Simulation summary

CsF6Rb2Ru (Fm-3m) by MN15-L -> magnetic moment 0.10 μ_B/atom
PRhTe (P213) by DFT-r2SCAN -> Te 5p electron count per atom (filled states) 3.9, VBM-referenced center of mass of the occupied Te 5p partial DOS -3.83 eV
AuC2SZr4 (P-6m2) by DFT-r2SCAN -> local magnetic moment on Au 0.07 μ_B
Lu2MoO6 (C2/c) by DFT-r2SCAN -> shear modulus μ 58 GPa, tensile modulus 152 GPa
Co6NiTi (P4/mmm), P4/mmm ordered phase, 33% dissimilar pairs by DFT-PBEsol -> calculated density 8.819 g cm⁻³, ⟨dNN⟩ 2.441 angstrom
BaO5Zr2 (C2/m) by DFT-r2SCAN -> mean force-constant self-term for Ba 87 N/m, mean force-constant self-term for Zr 384 N/m, mean force-constant self-term for O 179 N/m
ordered Mg0.5Hg0.5Se0.5S0.5 (R3m) by r2SCAN and r2SCAN+rVV10 -> largest linear electro-optic coefficient 8.91 pm/V, (n³r)_max 162 pm/V, max. EO figure of merit n³r/εr (εr parallel to the field) 12.1 pm/V
GeTe3Tl2 (Pnma) by DFT-r2SCAN -> calculated density 7.06 g cm⁻³, E_hull (compound itself excluded from the hull) -9 meV atom⁻¹, cohesion energy 2.74 eV per atom; vs expt.: GeTe3Tl2 (orthorhombic): density 7.61 g/cm³ (single crystal, calculated from lattice parameters, X-ray)
CuInO8W2 (C2/c), calculated at 600 K by DFT-r2SCAN -> median vg of heat-carrying phonons along the κ_max direction 1.9 km s⁻¹, τ_median of heat carriers along the axis of largest κ 3.0 ps
AlSeSi (R-3m) by r2SCAN+rVV10 -> DOS effective mass md* of the conduction band 1.6 m0, effective density of states in the conduction band at 300 K 5.3e+19 per cm³, splitting between the lowest and second-lowest conduction bands 0.33 eV, mh* 0.47 m0, density-of-states mass md* for holes 1.0 m0, effective valence band density of states (300 K) 2.5e+19 per cm³
O14P4SrV2 (P-1) by r2SCAN+U -> vibrational free energy at 50 K 94 meV atom⁻¹, vibrational free energy at 100 K 93 meV atom⁻¹, vibrational free energy at 200 K 85 meV atom⁻¹, vibrational free energy at 298 K 72 meV atom⁻¹, vibrational free energy at 600 K 0.0 meV atom⁻¹, vibrational free energy at 1000 K -145 meV atom⁻¹
Rh2Pt6Zn (P42/mnm) by DFT-r2SCAN -> bare conduction-electron plasma energy Ep 5.16 eV, localized surface plasmon resonance quality factor −ε1/ε2 at 633 nm 0.75, fraction of incident sunlight absorbed by an opaque specimen 23 %, T_lum (film thickness 10 nm) 16 %, hyperbolic bandwidth 0.00 eV, average interband ε₂ between 800 and 2500 nm 67